Computed values

PBEsol predicts that AlBi2O6Ti (space group No. 38) has a unit cell volume of 236.7 Å³, a number of formula units Z of 2 and a volume per atom of 11.84 Å³. r2SCAN+U+rVV10 gives Cl6FeK2Na (space group No. 225) a cell volume V (Z = 4) of 1012 Å³ and a volume per atom of 25.30 Å³. r2SCAN predicts that SSb3Y4 (space group No. 25) has a volume of the conventional unit cell (8 atoms) of 229.4 Å³. r2SCANh gives lead titanate (space group No. 148) a cell volume (hexagonal axes, 30 atoms) of 495.3 Å³ and a volume per atom of 16.51 Å³. r2SCAN predicts that Mn2Na3S6Ti (space group No. 12) has a volume of the conventional unit cell (24 atoms) of 449.3 Å³. LDA predicts that Ca2SnTe3 (space group No. 71) has a conventional cell volume (12 atoms) of 368.1 Å³ and a volume per atom of 30.67 Å³. PET-OMAD-S (machine-learned potential) predicts that rock-salt AgCl (space group Fm-3m) has a unit cell volume (8 atoms) of 161.5 Å³. PBE+D3(BJ) predicts that MoSe8W3 (space group No. 44) has a conventional cell volume of 476.1 Å³, a number of formula units Z of 2 and a volume per atom of 19.84 Å³.